DFT results

Within r²SCAN+U, RbVOF3 (space group Pbam) (remark: without LO-TO splitting) is found to have a highest-frequency Γ mode without LO–TO splitting of 1033 1/cm.

Within r2SCAN, scandium monoselenide (space group P63/mmc) is found to have an rms electron velocity at the Fermi level of 4.19 10⁵ m/s, an a-axis plasma frequency of 3.12 eV, an ωp (E ∥ b) of 3.12 eV and a c-axis plasma energy ħω_p of 4.47 eV.